1. Sr4PbS5 [I4/m]: r2SCAN meta-GGA heat of formation -2.13 eV/atom
2. BaRu2S4O2 [C2, No. 5]: DFT (PBEsol) average volume per atom 19.7 Å³ per atom
3. CeTeCl [P4/nmm, No. 129], evaluated at temperature T = 600 K: r2SCAN+rVV10 ω at 50% κ_ph accumulation (100 nm grains) 72 1/cm, ω at 90% κ_ph accumulation (100 nm grains) 191 1/cm
4. C22H32MnN12O10 [P-1, No. 2]: r2SCAN with spin–orbit coupling magnetocrystalline anisotropy coefficient 0.0022 MJ/m³, magnetic anisotropy ΔE 0.0091 meV per magnetic atom, spin magnetization 0.09 T
5. NbCrP [Pnma, No. 62], (210)-oriented surface, top layer P, then Nb: r2SCAN meta-GGA sphere-integrated magnetic moment of the topmost chromium atoms 2.65 Bohr magnetons
6. CrNi14Ga [P4/mmm]: r2SCAN meta-GGA ⟨q_Bader⟩(Cr) 0.83 e, ⟨q_Bader⟩(Ni) -0.09 e, ⟨q_Bader⟩(Ga) 0.45 e
7. WRu7 [P-6m2, No. 187]: r2SCAN meta-GGA plasma frequency ω_p 6.0 eV, root-mean-square Fermi velocity 0.47 ×10⁶ m/s, N(E_F) for both spins 0.87 per eV per atom, electron–phonon coupling constant λ 0.53, transport electron-phonon coupling constant 0.49, median phonon energy weighted by α_tr²F(ω)/ω 24 meV
8. AgScSeS [R3m, No. 160], p-type transport: r2SCAN with spin–orbit coupling thermoelectric power at 900 K and a carrier density of 1e+18 cm⁻³ 602 μV K⁻¹, thermoelectric power at 900 K and a carrier density of 1e+19 cm⁻³ 414 μV K⁻¹, thermoelectric power at 900 K and a carrier density of 1e+20 cm⁻³ 238 μV K⁻¹, thermoelectric power at 900 K and a carrier density of 1e+21 cm⁻³ 123 μV K⁻¹
9. BaPb2 [P-3m1, No. 164]: MS2 (remark: doubtful: it includes the strain energy of another functional's geometry) heat of formation -0.53 eV/atom
10. Ag2CuAuF6 [P-1, No. 2]: r2SCAN meta-GGA B_0 56 GPa
11. ZnSb2F8 [C2/m, No. 12]: HSE06 with spin-orbit coupling where it matters, over all directions electron effective mass m* 1.25 mₑ
12. fergusonite HoNbO4: r2SCAN meta-GGA static relative permittivity 19.4
13. RbMo3S3 [P63/m]: r2SCAN meta-GGA visible light transmittance of a 10 nm film 49 %, bandwidth of hyperbolic dispersion 0.49 eV, interband ε_2 averaged over 800–2500 nm 0.11
14. Ca3Ga2N4 [C2/c, No. 15], antisite gallium on the nitrogen sublattice, 8f site at (0.12, 0.33, 0.02): DD-RSH-CAM (remark: further charges may be stable) charge-state transition level (4+/+) referenced to the VBM 1.21 eV, charge-state transition level (4+/+) under the CBM 2.32 eV, charge-state transition level (+/0) referenced to the VBM 1.59 eV, charge-state transition level (+/0) under the CBM 1.95 eV, charge-state transition level (0/-) referenced to the VBM 2.18 eV, charge-state transition level (0/-) under the CBM 1.36 eV
15. Zr3TaC2N2 [R-3m, No. 166]: r2SCAN meta-GGA wavelength of the dip in reflectivity 450 nm, reflectance at the dip 15 %
16. Rb2MnHf2Se6 [C2/m]: r2SCAN+rVV10 V_zz at the Rb nucleus -6.10 ×10²¹ V/m², η_Q(Rb) 0.09, Rb quadrupolar coupling constant C_Q (absolute value) 19.7 MHz, highest nuclear quadrupole resonance frequency of rubidium 9.86 MHz, V_zz at the Mn nucleus 0.37 ×10²¹ V/m², η_Q(Mn) 0.17